Computed values

At the r2SCAN+rVV10 level, tetragonal AsGeMnO in P4/nmm, No. 129 shows an E_hull of 471 meV/atom, a cohesive energy of 3.89 eV/atom, an electronic density of states at the Fermi level N(E_F) of 0.37 per eV per atom, a Sommerfeld constant without mass enhancement of 3.48 mJ/(mol K²) and a crystal density of 5.50 g/cc. According to DFT (r2SCAN), Ca5Pd2Si in I4/mcm has an E_hull of 31 meV/atom, a cohesive energy of 3.47 eV/atom, an electronic density of states at the Fermi level N(E_F) of 0.51 per eV per atom, a Sommerfeld constant without mass enhancement of 9.52 mJ/(mol K²) and a crystal density of 3.48 g/cc. According to DFT-PBEsol, PtCoO2 in R-3m has a lowest optical phonon frequency at Γ (imaginary shown as negative) of 161.1 1/cm, a linear CTE α_avg (300 K) of 5.440 10⁻⁶/K, a CTE perpendicular to c at 300 K of 6.152 10⁻⁶/K, a CTE ∥ c at 300 K of 4.018 10⁻⁶/K, an average Grüneisen parameter at 300 K of 1.463 and a C_p at 300 K of 71.52 J/(mol K). At the DFT (r2SCAN) level, monoclinic Au3Ba3Sn in C2/m, No. 12 shows an E_hull of 74 meV/atom, a cohesive energy of 3.55 eV/atom, an electronic density of states at the Fermi level N(E_F) of 0.52 per eV per atom, a Sommerfeld constant without mass enhancement of 8.54 mJ/(mol K²), a crystal density of 8.18 g/cc and a spin-orbit-corrected formation energy per atom of -0.741 eV/atom.